Simulation summary

r2SCAN+rVV10 predicts that the (001) face of intermetallic Ba3Sn2 in P4/mbm, #127 has a surface energy γ of 0.66 J/m².
r2SCAN+U gives the strontium cobalt hafnium oxide Sr2CoHfO6 in P4/mmm, #123 a nearest-neighbour Co–O distance of 1.80 Å, a nearest-neighbour Hf–O distance of 2.03 Å and a nearest-neighbour Sr–O distance of 2.68 Å.
r2SCAN meta-GGA predicts that the erbium ruthenium phosphide ErRu2P2 in I4/mmm, #139 has an unscreened free-carrier plasma energy ħω_p of 4.39 eV, a lowest bare plasma energy over all polarisations of 3.81 eV, a lowest plasmon energy of 21.06 eV, an αs (opaque sample) of 49 %, a luminous transmittance of a 10 nm thick film of 32 % and a hyperbolic window width of 0.00 eV.
r2SCAN meta-GGA gives the (21-30) surface of Ta2AuAl3 in P63/mmc a surface energy γ of 2.01 J/m².